a-Nb0.5Ta0.5Ox; r2SCAN+rVV10 (remark: a learned potential made the glass); harmonic heat capacity (100 K): 0.154 J/(g K); harmonic heat capacity (150 K): 0.229 J/(g K); harmonic heat capacity (200 K): 0.288 J/(g K); harmonic heat capacity (250 K): 0.331 J/(g K); harmonic heat capacity (300 K): 0.364 J/(g K); harmonic heat capacity (400 K): 0.408 J/(g K)
amorphous lanthanum hafnium aluminum zirconium oxynitride (La0.29Hf0.26Al0.24Zr0.21O1.583N0.101); r2SCAN+rVV10 (remark: a learned potential made the glass); harmonic heat capacity (100 K): 0.153 J/(g K); harmonic heat capacity (150 K): 0.229 J/(g K); harmonic heat capacity (200 K): 0.288 J/(g K); harmonic heat capacity (250 K): 0.333 J/(g K); harmonic heat capacity (300 K): 0.365 J/(g K); harmonic heat capacity (400 K): 0.406 J/(g K)
a-Te0.55As0.45; r2SCAN+rVV10 (remark: a learned potential made the glass); harmonic heat capacity (100 K): 0.187 J/(g K); harmonic heat capacity (150 K): 0.212 J/(g K); harmonic heat capacity (200 K): 0.223 J/(g K); harmonic heat capacity (250 K): 0.229 J/(g K); harmonic heat capacity (300 K): 0.232 J/(g K); harmonic heat capacity (400 K): 0.236 J/(g K)
amorphous Ta59Al28Bi13 oxide; r2SCAN+rVV10 (remark: a learned potential made the glass); harmonic heat capacity (100 K): 0.137 J/(g K); harmonic heat capacity (150 K): 0.200 J/(g K); harmonic heat capacity (200 K): 0.251 J/(g K); harmonic heat capacity (250 K): 0.290 J/(g K); harmonic heat capacity (300 K): 0.320 J/(g K); harmonic heat capacity (400 K): 0.360 J/(g K)
amorphous hafnium aluminum yttrium oxynitride (Hf0.56Al0.24Y0.2O1.362N0.279); r2SCAN+rVV10 (remark: a learned potential made the glass); harmonic heat capacity (500 K): 0.388 J/(g K); harmonic heat capacity (600 K): 0.402 J/(g K)
a-C-Si-N (32 at.% Si and 31 at.% N, balance C, mass density 2.604 g cm⁻³); r2SCAN+rVV10 (remark: a learned potential made the glass); harmonic heat capacity (500 K): 1.04 J/(g K); harmonic heat capacity (600 K): 1.13 J/(g K)
amorphous Si67La19Al14 oxynitride with 30% N; r2SCAN+rVV10 (remark: a learned potential made the glass); harmonic heat capacity (500 K): 0.713 J/(g K); harmonic heat capacity (600 K): 0.755 J/(g K)
amorphous Fe67Co18B8P7; r2SCAN (remark: a learned potential made the glass); harmonic heat capacity (100 K): 0.243 J/(g K); harmonic heat capacity (150 K): 0.335 J/(g K); harmonic heat capacity (200 K): 0.386 J/(g K); harmonic heat capacity (250 K): 0.417 J/(g K); harmonic heat capacity (300 K): 0.436 J/(g K); harmonic heat capacity (400 K): 0.458 J/(g K)
a-Sn0.68Ga0.14Al0.09In0.09O1.84; r2SCAN+rVV10 (remark: a learned potential made the glass); harmonic heat capacity (500 K): 0.473 J/(g K); harmonic heat capacity (600 K): 0.490 J/(g K)
amorphous Al54La31Si15 oxide; r2SCAN+rVV10 (remark: a learned potential made the glass); harmonic heat capacity (500 K): 0.629 J/(g K); harmonic heat capacity (600 K): 0.658 J/(g K)
Fe0.75Co0.15B0.1 metallic glass; r2SCAN (remark: a learned potential made the glass; some cells are partly ordered); harmonic heat capacity (100 K): 0.237 J/(g K); harmonic heat capacity (150 K): 0.330 J/(g K); harmonic heat capacity (200 K): 0.382 J/(g K); harmonic heat capacity (250 K): 0.412 J/(g K); harmonic heat capacity (300 K): 0.431 J/(g K); harmonic heat capacity (400 K): 0.452 J/(g K)
amorphous Al71P29 oxide; r2SCAN+rVV10 (remark: a learned potential made the glass); harmonic heat capacity (100 K): 0.240 J/(g K); harmonic heat capacity (150 K): 0.401 J/(g K); harmonic heat capacity (200 K): 0.543 J/(g K); harmonic heat capacity (250 K): 0.660 J/(g K); harmonic heat capacity (300 K): 0.756 J/(g K); harmonic heat capacity (400 K): 0.895 J/(g K)
W0.76Si0.24 metallic glass; r2SCAN (remark: a learned potential made the glass); harmonic heat capacity (500 K): 0.165 J/(g K); harmonic heat capacity (600 K): 0.167 J/(g K)
a-Se0.92Ge0.08; r2SCAN+rVV10 (remark: a learned potential made the glass); harmonic heat capacity (500 K): 0.312 J/(g K); harmonic heat capacity (600 K): 0.314 J/(g K)
a-Si0.79Al0.11Zn0.1Ox; r2SCAN+rVV10 (remark: a learned potential made the glass; the cells have voids); harmonic heat capacity (100 K): 0.262 J/(g K); harmonic heat capacity (150 K): 0.404 J/(g K); harmonic heat capacity (200 K): 0.523 J/(g K); harmonic heat capacity (250 K): 0.623 J/(g K); harmonic heat capacity (300 K): 0.707 J/(g K); harmonic heat capacity (400 K): 0.834 J/(g K)
a-Ti0.36Ge0.31Hf0.26La0.07O1.96; r2SCAN+rVV10 (remark: a learned potential made the glass); harmonic heat capacity (500 K): 0.509 J/(g K); harmonic heat capacity (600 K): 0.528 J/(g K)
a-Si0.66Mg0.26La0.08O1.7; r2SCAN+rVV10 (remark: a learned potential made the glass); harmonic heat capacity (100 K): 0.250 J/(g K); harmonic heat capacity (150 K): 0.392 J/(g K); harmonic heat capacity (200 K): 0.508 J/(g K); harmonic heat capacity (250 K): 0.602 J/(g K); harmonic heat capacity (300 K): 0.678 J/(g K); harmonic heat capacity (400 K): 0.791 J/(g K)
a-Zr0.76Al0.24Ox; r2SCAN+rVV10 (remark: a learned potential made the glass); harmonic heat capacity (500 K): 0.597 J/(g K); harmonic heat capacity (600 K): 0.619 J/(g K)
a-TiSiOx (Ti:Si = 89:11); r2SCAN+rVV10 (remark: a learned potential made the glass); harmonic heat capacity (500 K): 0.833 J/(g K); harmonic heat capacity (600 K): 0.868 J/(g K)
amorphous silicon boron oxynitride (Si0.75B0.25O0.732N0.762); r2SCAN+rVV10 (remark: a learned potential made the glass); harmonic heat capacity (100 K): 0.208 J/(g K); harmonic heat capacity (150 K): 0.362 J/(g K); harmonic heat capacity (200 K): 0.503 J/(g K); harmonic heat capacity (250 K): 0.627 J/(g K); harmonic heat capacity (300 K): 0.734 J/(g K); harmonic heat capacity (400 K): 0.900 J/(g K)
a-Si-N-B (30 at.% N and 29 at.% B, balance Si, mass density 2.800 g cm⁻³); r2SCAN+rVV10 (remark: a learned potential made the glass); harmonic heat capacity (100 K): 0.219 J/(g K); harmonic heat capacity (150 K): 0.391 J/(g K); harmonic heat capacity (200 K): 0.544 J/(g K); harmonic heat capacity (250 K): 0.674 J/(g K); harmonic heat capacity (300 K): 0.780 J/(g K); harmonic heat capacity (400 K): 0.937 J/(g K)
a-SiCNH (atomic ratio Si:C:N:H = 55:12:28:5, mass density 2.424 g cm⁻³); r2SCAN+rVV10 (remark: a learned potential made the glass); harmonic heat capacity (100 K): 0.211 J/(g K); harmonic heat capacity (150 K): 0.378 J/(g K); harmonic heat capacity (200 K): 0.523 J/(g K); harmonic heat capacity (250 K): 0.644 J/(g K); harmonic heat capacity (300 K): 0.741 J/(g K); harmonic heat capacity (400 K): 0.879 J/(g K)
a-Sn0.71Mg0.29O1.71; r2SCAN+rVV10 (remark: a learned potential made the glass); harmonic heat capacity (500 K): 0.507 J/(g K); harmonic heat capacity (600 K): 0.525 J/(g K)
amorphous Hf61Ba39 oxide; r2SCAN+rVV10 (remark: a learned potential made the glass); harmonic heat capacity (100 K): 0.140 J/(g K); harmonic heat capacity (150 K): 0.192 J/(g K); harmonic heat capacity (200 K): 0.230 J/(g K); harmonic heat capacity (250 K): 0.258 J/(g K); harmonic heat capacity (300 K): 0.278 J/(g K); harmonic heat capacity (400 K): 0.303 J/(g K)